Computed values

With r2SCAN, we obtain for Ge3W2O12 (space group R-3c) a volume of 16 Å³/atom.

With the study of a defect (r2SCAN, along one configuration coordinate), we obtain for a lead dopant on an oxygen site in barium lanthanum oxide (Ba3La4O9) (space group R3) a width of the defect's emission band at half its height, at 300 K of 0.62 eV and a defect's Huang-Rhys factor of 47.6.

Calculations on NH4InCl4 (space group I41/a) with r2SCAN+rVV10 yield an electron density of states mass of 0.60 m_e, an effective density of conduction states at 300 K of 1.2e+19 per cm³, a distance to the next conduction band of 0.92 eV, a hole mass of 10 m_e, a hole density of states mass of 20 m_e and an effective density of valence states at 300 K of 2.3e+21 per cm³.

As measured, BeTe (F-43m) has a density of 5.09 g/cm³. Calculations on beryllium telluride (space group P-3m1) with r2SCAN+D3(BJ) yield a density of 4.839 g/cm³, a mean distance to the nearest neighbour of 2.450 Å, a lattice constant a of 3.943 Å, a lattice constant c of 6.964 Å and a mean distance from the Te site to its 4 nearest neighbours of 2.466 Å.

With r2SCAN, we obtain for the (10-10) surface of MgZnS2 (space group P3m1) (ending in ZnS over MgS, from the bulk band edges) a surface electron affinity of 4.0 eV.

With r2SCAN, we obtain for praseodymium nickel germanide (Pr3Ni4Ge4) (space group Immm) an electrons per atom (filled shells, Pr 5d) of 2.2, a band centre from the Fermi level (filled shells, Pr 5d) of -2.33 eV, an electrons per atom (filled shells, Ni 3d) of 8.9, a band centre from the Fermi level (filled shells, Ni 3d) of -1.92 eV, an electrons per atom (filled shells, Ge 4s) of 1.4 and a band centre from the Fermi level (filled shells, Ge 4s) of -8.75 eV.

Calculations on yttrium iron carbide (YFeC2) (space group Cc) with r2SCAN yield a shear modulus of 97.7 GPa, a Young's modulus of 244 GPa, a Poisson ratio of 0.25, a density of 5.69 g/cm³, a hydrostatic bulk modulus of 161 GPa and a universal anisotropy index of 0.24.

With r2SCAN with HSE06 band edges, we obtain for a lithium dopant on a calcium site in calcium zirconium vanadium oxide (CaZrV2O8) (space group I-4m2) (in the growth that favours it most) a formation energy with Fermi level at valence band top (charge +2) of 1.14 eV, a formation energy with Fermi level at valence band top (charge 0) of 2.38 eV and a formation energy with Fermi level at valence band top (charge -1) of 3.18 eV.